DFT results

| Compound | Symmetry | Theory | Remark | Result | measured |
|---|---|---|---|---|---|
| Sc5Ru2 | C2/c | r²SCAN | - | E above hull 39 meV/atom; atomization energy per atom 5.08 eV per atom; DOS at the Fermi level 0.83 per eV per atom; bare Sommerfeld coefficient 13.65 mJ/(mol K²); ρ 4.86 g/cm^3 | - |
| Ca2CeN2 | R-3m | r2SCAN+rVV10 | - | E above hull 6 meV/atom; atomization energy per atom 4.93 eV per atom; DOS at the Fermi level 0.58 per eV per atom; bare Sommerfeld coefficient 6.80 mJ/(mol K²); ρ 4.04 g/cm^3 | - |
| Ti2GaSi3 | Amm2 | r²SCAN | - | E above hull 10 meV/atom; atomization energy per atom 4.90 eV per atom; DOS at the Fermi level 0.32 per eV per atom; bare Sommerfeld coefficient 4.44 mJ/(mol K²); ρ 4.75 g/cm^3 | - |
| CaZn intermetallic | Cmcm | r²SCAN | - | E above hull 0.0 meV/atom; atomization energy per atom 2.03 eV per atom; DOS at the Fermi level 0.75 per eV per atom; bare Sommerfeld coefficient 3.54 mJ/(mol K²); ρ 3.35 g/cm^3 | density = 3.23 g/cm³ (CrB type, X-ray density, X-ray diffraction) |
| Sr2ZrIrO6 (strontium zirconium iridium oxide) | P21/c | r²SCAN | - | E above hull 0.0 meV/atom; atomization energy per atom 6.07 eV per atom; DOS at the Fermi level 0.36 per eV per atom; bare Sommerfeld coefficient 8.5 mJ/(mol K²); ρ 7.06 g/cm^3; E_form (SOC) -2.741 eV per atom | - |
| Cu4S3Cl | Pmn21 | r²SCAN | - | E above hull 10 meV/atom; atomization energy per atom 3.59 eV per atom; DOS at the Fermi level 0.65 per eV per atom; bare Sommerfeld coefficient 12.24 mJ/(mol K²); ρ 4.45 g/cm^3 | - |
| Ta8Nb2Pd | C2/m | r²SCAN | - | E above hull 12 meV/atom; atomization energy per atom 7.40 eV per atom; DOS at the Fermi level 0.84 per eV per atom; bare Sommerfeld coefficient 21.9 mJ/(mol K²); ρ 14.84 g/cm^3; E_form (SOC) -0.074 eV per atom | - |
| DyIr2Si2 (dysprosium iridium silicide) | P4/nmm | r²SCAN | 4f levels left out | E above hull 29 meV/atom; DOS at the Fermi level 0.43 per eV per atom; bare Sommerfeld coefficient 5.10 mJ/(mol K²); ρ 12.13 g/cm^3; E_form (SOC) -1.149 eV per atom | - |
| TlSr2Cu2AmO7 | Pmm2 | r²SCAN | - | E above hull 29 meV/atom; atomization energy per atom 4.74 eV per atom; DOS at the Fermi level 0.10 per eV per atom; bare Sommerfeld coefficient 3.0 mJ/(mol K²); ρ 8.09 g/cm^3; E_form (SOC) -2.006 eV per atom | - |
| TaCo4Al3 intermetallic | I4/mmm | r²SCAN | - | E above hull 26 meV/atom; atomization energy per atom 5.20 eV per atom; DOS at the Fermi level 0.25 per eV per atom; bare Sommerfeld coefficient 4.64 mJ/(mol K²); ρ 8.47 g/cm^3; E_form (SOC) -0.495 eV per atom | - |
| ScHfIn2 intermetallic | Cmmm | r²SCAN | - | E above hull 21 meV/atom; atomization energy per atom 4.18 eV per atom; DOS at the Fermi level 0.51 per eV per atom; bare Sommerfeld coefficient 4.80 mJ/(mol K²); ρ 8.65 g/cm^3; E_form (SOC) -0.390 eV per atom | - |
| ordered Zn3Ga0.5Al0.5 | P4/mmm | r²SCAN | - | E above hull 49 meV/atom; atomization energy per atom 1.86 eV per atom; DOS at the Fermi level 0.27 per eV per atom; bare Sommerfeld coefficient 2.52 mJ/(mol K²); ρ 6.78 g/cm^3 | - |
| Rh2AuIn intermetallic | Fm-3m | r²SCAN | - | E above hull 101 meV/atom; atomization energy per atom 4.34 eV per atom; DOS at the Fermi level 1.02 per eV per atom; bare Sommerfeld coefficient 9.64 mJ/(mol K²); ρ 13.34 g/cm^3; E_form (SOC) -0.176 eV per atom | - |
| HfNbSnB | P-3m1 | r²SCAN | - | E above hull 79 meV/atom; atomization energy per atom 6.11 eV per atom; DOS at the Fermi level 0.45 per eV per atom; bare Sommerfeld coefficient 4.28 mJ/(mol K²); ρ 9.52 g/cm^3; E_form (SOC) -0.548 eV per atom | - |
| LaRh2Zn3 | P6/mmm | r²SCAN | - | E above hull 78 meV/atom; atomization energy per atom 3.78 eV per atom; DOS at the Fermi level 0.49 per eV per atom; bare Sommerfeld coefficient 6.96 mJ/(mol K²); ρ 8.58 g/cm^3 | - |
| La3PdAl3Si2 (lanthanum palladium aluminum silicide) | P-62m | r²SCAN | - | E above hull 62 meV/atom; atomization energy per atom 4.73 eV per atom; DOS at the Fermi level 0.49 per eV per atom; bare Sommerfeld coefficient 10.35 mJ/(mol K²); ρ 5.46 g/cm^3 | - |